[DFT-r2SCAN] iron substituted for gallium or indium at the interface between In0.25Ga0.75As and the GaAs(001) substrate, sheet concentration of 1.56×10¹⁴ atoms/cm²: interfacial segregation energy relative to bulk GaAs = -0.12 eV, interfacial segregation energy relative to bulk In0.25Ga0.75As = 0.01 eV, partitioning energy (bulk In0.25Ga0.75As minus bulk GaAs) = -0.13 eV, shift of the VBO and CBO (In0.25Ga0.75As − GaAs) = 0.02 eV
[DFT-r2SCAN] hexagonal LaNi3GaB (P6/mmm): absolute value of the nuclear quadrupole coupling constant of gallium = 29.3 MHz, highest zero-field quadrupole resonance frequency of the Ga nuclei = 14.7 MHz, electric field gradient Vzz at B = 0.15 ×10²¹ V/m², EFG asymmetry parameter η at the B site = 0.00, absolute value of the nuclear quadrupole coupling constant of boron = 0.144 MHz, highest zero-field quadrupole resonance frequency of the B nuclei = 0.072 MHz
[DFT-r2SCAN] TiTaGeC (P63mc), (10-11) surface, ending in Ge over Ta and C: work function Φ = 3.99 eV
[DFT-r2SCAN] Y2Ti2Si2C (I4/mmm): electric field gradient Vzz at Y = -5.97 ×10²¹ V/m², EFG asymmetry parameter η at the Y site = 0.00, electric field gradient Vzz at Ti = -11.8 ×10²¹ V/m², EFG asymmetry parameter η at the Ti site = 0.01, absolute value of the nuclear quadrupole coupling constant of titanium = 70.6 MHz, highest zero-field quadrupole resonance frequency of the Ti nuclei = 15.1 MHz
[DFT-r2SCAN] hexagonal BaYZn3GaO7 (P63mc): hole effective mass in the ab plane = 2.0 mₑ
[r2SCAN+rVV10] C8H24Ge4MnN2S10 (I-4): electric field gradient Vzz at Mn = 2.83 ×10²¹ V/m², EFG asymmetry parameter η at the Mn site = 0.00, absolute value of the nuclear quadrupole coupling constant of manganese = 22.6 MHz, highest zero-field quadrupole resonance frequency of the Mn nuclei = 6.77 MHz, electric field gradient Vzz at Ge = -5.49 ×10²¹ V/m², EFG asymmetry parameter η at the Ge site = 0.25
[DFT-r2SCAN] tetragonal ScPd5S (P4/mmm): Drude plasma energy ħΩ_p = 2.81 eV, root mean square (RMS) electron velocity on the Fermi surface = 2.82 ×10⁵ m/s, bulk resistivity × electron mean free path = 20.5 ×10⁻¹⁶ Ω m², lowest plasma frequency ωp = 2.66 eV, maximum plasma frequency = 3.08 eV, product of bulk resistivity and mean free path (ρ0λ) along the optimal axis = 20.1 ×10⁻¹⁶ Ω m²
[r2SCAN+rVV10 with HSE06 band edges] orthorhombic MoGe2(001) on an orthorhombic Cu2CdGeS4(110) substrate (remark: this method failed a lab check: a barrier's change between two metals on one substrate): n-type SBH = 0.97 eV, p-type SBH = 0.72 eV
[DFT-r2SCAN] orthorhombic monocalcium gallate (Pna21): powder SHG coefficient = 0.22 pm/V, maximum SHG coefficient d for parallel pump and harmonic polarizations = 0.44 pm/V, Miller's delta = 0.018 pm/V
[DFT-r2SCAN] monoclinic Na3Sr2SbO6 (C2/m), (131) facet: surface ionisation energy = 4.06 eV
[DFT-r2SCAN] PuCoAl (Amm2): electronic density of states at the Fermi level N(EF) = 0.68 per eV per atom
[r2SCAN with HSE06 band edges] La3YO6 (R-3), interstitial Y (remark: further charges may be stable): PL FWHM (300 K, hole capture, initial charge +2) = 0.56 eV